Sc4GaN5 (scandium gallium nitride) [C2/m] by PET-OMat-S (machine-learned potential) → volume of the unit cell 224.7 Å³, number of formula units Z 2
BaV2F6 (barium vanadium fluoride) [P-31m] by r2SCAN (remark: not the ground state) → volume of the unit cell (9 atoms) 145.9 Å³, volume per atom 16.22 Å³
AlScO3 [C2/m] by RPBE → volume of the unit cell 234.4 Å³, number of atoms in the cell 20
Sc2AsSb [R-3m] by r2SCAN → volume of the unit cell (hexagonal axes) 275.4 Å³, number of formula units Z 3, volume per atom 22.95 Å³
Cs2NaOsO6 (cesium sodium osmium oxide) [Fmm2] by r2SCAN → volume of the unit cell 679.6 Å³, number of formula units Z 4
hafnium disilicide [P6422] by PBEsol → volume of the unit cell 141.9 Å³, number of formula units Z 3
Nb-Pt compound NbPt2 [Immm] by PET-MAD-S 1.6 (machine-learned potential) → volume of the unit cell (Z = 2) 95.54 Å³, volume per atom 15.92 Å³
Be3PbS3Se [P3m1] by BLYP+U → volume of the unit cell 159.7 Å³, number of formula units Z 1, volume per atom 19.96 Å³